* LaZrSbO₆ in P312: SevenNet-l3i5 (machine-learned potential) volume of the unit cell (Z = 1) 134.2 Å³
* K₆Hg₃O in C2/m: HSE03 volume of the unit cell 788.6 Å³, number of atoms in the cell 20
* Mg₂PtSn in P4/mmm: vdW-DF3-opt2 volume of the unit cell (Z = 1) 77.52 Å³
* CaTaN₂ in R-3m: PET-MAD-S 1.6 (machine-learned potential) volume of the unit cell (hexagonal axes) 145.4 Å³, number of formula units Z 3
* MoZn₄In₈Sn₃Sb₁₅Te in Cm: r²SCAN+rVV10 volume of the unit cell 2087 Å³, number of formula units Z 2, volume per atom 32.61 Å³
* Gd2Sc2Ga2O in I4/mmm: r²SCAN volume of the unit cell 287.7 Å³, number of formula units Z 2, volume per atom 20.55 Å³
* InAl2P3 in I-4m2: r²SCAN volume of the unit cell 265.0 Å³, number of atoms in the cell 12
* Ti₂IBrCl₂ in Pmn2₁: r²SCAN+U+rVV10 volume of the unit cell 336.8 Å³, number of atoms in the cell 12
* SnZnS2 in P-6m2: vdW-DF-cx volume of the unit cell (8 atoms) 214.4 Å³, volume per atom 26.80 Å³
* Ga3SbCl6 in P21: r²SCAN+rVV10 volume of the unit cell (Z = 2) 589.0 Å³, volume per atom 29.45 Å³
* LaAu₄ in I4/mmm: GGA-PBEsol volume of the unit cell 209.5 Å³, number of atoms in the cell 10
* La₂LuScO₆ in P-6m2: SevenNet-0 (machine-learned potential) volume of the unit cell (10 atoms) 193.4 Å³
* Ti₈Mn₄Be₃Os in Pm-3m: PET-OMat-S (machine-learned potential) volume of the unit cell 213.3 Å³, number of atoms in the cell 16, volume per atom 13.33 Å³
* Ti₃Al₅ in Pmmm: GGA-PBE volume of the unit cell (Z = 1) 128.3 Å³, volume per atom 16.04 Å³
* AlB2-type HfB₂ in P6/mmm: r²SCAN volume of the unit cell 29.64 Å³, number of formula units Z 1
* LaSiO in P-3m1: r²SCAN volume of the unit cell (6 atoms) 120.8 Å³